Calculated properties

r2SCAN+U gives GdMnGe$_2$O$_7$ (Cmme) a volume of 11.5 Å³ per atom.
HSE predicts that Sc2AgSn (Fm-3m) has a density of states within about 0.2 eV of the Fermi level of 0.672 states/eV per atom and a mean Fermi velocity of 3.062 10⁵ m/s.